Simulation summary

When In3AlN2Sb2 in No. 8 is calculated with DFT-PBEsol, the cell volume V is 349.9 Å³, the number of atoms in the cell is 16 and the volume per atom is 21.87 Å³. We ran DFT-r2SCAN on La3Zn3Ge in Imm2 and found that its cell volume V (14 atoms) is 364.4 Å³ and its volume per atom is 26.03 Å³. We ran rigid-ion Morse (force field) on titanium(IV) oxide in No. 62 (remark: doubtful) and found that its cell volume V (12 atoms) is 199.0 Å³. When indium(II) telluride in No. 8 is calculated with MACE-MPA-0+D3(BJ) (machine-learned potential), the cell volume V is 281.8 Å³, the number of formula units Z is 4 and the volume per atom is 35.23 Å³. When ScAgTe2 in No. 156 is calculated with DFT-PBEsol, the cell volume V is 112.1 Å³ and the number of formula units Z is 1. When TlTaO3 in No. 99 is calculated with r2SCAN+rVV10, the cell volume V (5 atoms) is 66.50 Å³. When Ru2Ni3Cu2 in No. 166 is calculated with DFT-PBEsol, the cell volume V (hexagonal axes) is 247.5 Å³ and the number of formula units Z is 3. When NbGe5 in No. 140 is calculated with DFT-r2SCAN, the cell volume V (Z = 4) is 451.9 Å³ and the volume per atom is 18.83 Å³. We ran r2SCANh on rock-salt magnesium monosulfide in No. 225 and found that its cell volume V is 140.5 Å³ and its number of atoms in the cell is 8. When Al4SbAs3 in No. 121 is calculated with PET-OMAD-S (machine-learned potential), the cell volume V (16 atoms) is 389.4 Å³. We ran PET-OMat-S (machine-learned potential) on AgIn5S4Se4 in P-42m and found that its cell volume V is 401.0 Å³ and its number of formula units Z is 1. We ran MACE-MPA-0 (machine-learned potential) on Ag4Co3IrTe8 in No. 166 and found that its cell volume V (hexagonal axes, 48 atoms) is 1227 Å³. When Ba2Mn4As2Se3 in No. 119 is calculated with r2SCAN+rVV10, the cell volume V (Z = 2) is 549.8 Å³. When TaNbTiSi6 in P2 is calculated with DFT-PBE, the cell volume V (9 atoms) is 130.7 Å³ and the volume per atom is 14.53 Å³. When dilithium oxide in No. 62 is calculated with DFT-r2SCAN, the cell volume V is 90.72 Å³, the number of atoms in the cell is 12 and the volume per atom is 7.560 Å³. We ran r2SCAN+rVV10 on Ba(SCN)Cl·H2O in No. 62 and found that its cell volume V (Z = 4) is 550.7 Å³.